Computed values

LaPtP (P6<sub>3</sub>/mmc) by r²SCAN → E<sub>hull</sub> 0.0 meV/atom, atomization energy per atom 5.89 eV per atom, total density of states (TDOS) at E<sub>F</sub> 0.28 per eV per atom, γ<sub>band</sub> 2.01 mJ/(mol K²), density 9.52 g/cc, formation energy per atom including spin-orbit coupling -1.537 eV per atom
Ag<sub>3</sub>ZnGa (C2/m) by r²SCAN → E<sub>hull</sub> 85 meV/atom, atomization energy per atom 2.53 eV per atom, total density of states (TDOS) at E<sub>F</sub> 0.28 per eV per atom, γ<sub>band</sub> 3.30 mJ/(mol K²), density 8.73 g/cc
AlRhIrO6 (P-31c) by r²SCAN → E<sub>hull</sub> 94 meV/atom, atomization energy per atom 5.17 eV per atom, total density of states (TDOS) at E<sub>F</sub> 0.22 per eV per atom, γ<sub>band</sub> 4.59 mJ/(mol K²), density 7.85 g/cc, formation energy per atom including spin-orbit coupling -1.495 eV per atom
TiTaMn (I4mm) by r²SCAN → E<sub>hull</sub> 35 meV/atom, atomization energy per atom 5.35 eV per atom, total density of states (TDOS) at E<sub>F</sub> 0.90 per eV per atom, γ<sub>band</sub> 6.36 mJ/(mol K²), density 10.57 g/cc, formation energy per atom including spin-orbit coupling -0.065 eV per atom